DFT results

crystal & symmetry & system & theory & remark & result \\
\hline
La8Si5ON14 & P-1 & - & r2SCAN & - & E(VB) − E(VB−1) 0.01 eV \\
Ru2VGa & Fm-3m & holes & HSE06 + SOC & - & (PF/τ)_max (300 K) 5.8 ×10¹⁰ W/(m K² s); (PF/τ)_max (600 K) 19 ×10¹⁰ W/(m K² s); (PF/τ)_max (900 K) 33 ×10¹⁰ W/(m K² s) \\
La3RuPd2 intermetallic & P4/mmm & - & r2SCAN & - & real relative permittivity (n² − k²) at 633 nm -0.07; imaginary dielectric function ε_2(633 nm) 22 \\
NdPuZn2Sb2O2 & P4mm & - & r2SCAN & - & absolute local spin moment on Pu with SOC included and 4f moments omitted 4.24 Bohr magnetons \\
Y2ScMgC & P4/mmm & - & r2SCAN & - & Sc–C nearest-neighbor distance 2.27 Å; Y–C nearest-neighbor distance 2.52 Å; Y–Mg nearest-neighbor distance 3.39 Å \\
Y2NiIr3Si4 & P-4m2 & - & r2SCAN & - & elastic constant C11 244 GPa; elastic constant C12 119 GPa; elastic constant C13 154 GPa; elastic constant C33 264 GPa; elastic constant C44 75.8 GPa; elastic constant C66 41.5 GPa \\
Si(001)/NiSi(212) heterointerface with In atoms occupying Si sites & - & 2D concentration of 0.56×10¹⁴ atoms per cm² & r2SCAN & an idealized interface; this method failed its lab check & dopant-induced shift of the electron Schottky barrier -0.02 eV \\
rosiaite-type NiSb2O6 & P-31m & 6 GPa & optB88-vdW & - & total magnetic moment per atom 0.2 Bohr magnetons per atom \\